{"formula": "monoclinic Cd₂Si₂AsP₃", "sg": "C2, #5", "xc": "the study of doping limits (r2SCAN, against HSE06's band edges)", "depth of the n-type pinning level below the bottom of the conduction band [eV]": 0.011, "p-type doping limit above the VBM [eV]": -0.04}